Computed values

| Crystal | Symmetry | Method | Unit cell volume (hexagonal axes) [Å³] | Number of formula units Z |
|---|---|---|---|---|
| Ga$_{2}$SeS | R3m | PBEsol+D3 | 267.8 | 3 |